With HISS, we obtain for the (010) surface of RuIrCo3 [Imm2] (3.5 Å film) a theoretical band gap of 0.0 eV.
Calculations on Cs<sub>3</sub>NbSe<sub>3</sub>Te [R3m] with r²SCAN yield a theoretical band gap of 2.2 eV.
Calculations on NaRbSeO4 [I-4] with HSE yield a theoretical band gap of 5.8 eV.
With HSE, we obtain for the (10-10) surface of La<sub>2</sub>PdAl<sub>6</sub> [P-3m1] (15.7-Å-thick slab) a theoretical band gap of 0.0 eV.
Calculations on Sc<sub>3</sub>RuPt<sub>2</sub> [P4/mmm] with r²SCAN yield a theoretical band gap of 0.0 eV.
Calculations on Li<sub>6</sub>MgPb<sub>2</sub> [P-3m1] with HSE yield a theoretical band gap of 0.0 eV.
In experiments on unstrained Ti3C2Si (P63/mmc), the band gap is 0 eV (a metal, no gap). Calculations on Ti<sub>3</sub>C<sub>2</sub>Si MAX phase (+1.5% [11-20]/[0001] shear strain) with vdW-DF-cx yield a theoretical band gap of 0.0 eV.
Calculations on cubic Laves phase PrOs<sub>2</sub> with r²SCAN (remark: 4f levels left out) yield a theoretical band gap of 0.0 eV.
Calculations on BaV<sub>3</sub>NS<sub>4</sub> [Pmmn] with HSE yield a theoretical band gap of 0.6 eV.
Calculations on K<sub>2</sub>HoYSe<sub>4</sub> [P2/m] with HSE (remark: 4f levels left out) yield a theoretical band gap of 2.7 eV.
Calculations on Ge<sub>3</sub>Cl<sub>8</sub> [F-43c] (at a pressure of 2 GPa) with evGW0@r2SCAN yield a theoretical band gap of 6.6 eV.
With r2SCAN+D3(BJ), we obtain for Li10SiP2Se12 [P42mc] a theoretical band gap of 1.8 eV.
Calculations on NaGaSTe [Cc] (at the lattice parameters of AgGaSTe) with r²SCAN yield a theoretical band gap of 2.4 eV.
Calculations on K<sub>4</sub>UO<sub>2</sub>(PO<sub>4</sub>)<sub>2</sub> [P4<sub>2</sub>/nmc] with HSE yield a theoretical band gap of 4.1 eV.
Calculations on BaAg<sub>4</sub>Ga<sub>2</sub> [I4/mmm] with r²SCAN yield a theoretical band gap of 0.0 eV.
Calculations on Ra<sub>3</sub>CaO<sub>4</sub> [Cmmm] with HISS+SOC yield a theoretical band gap of 3.0 eV.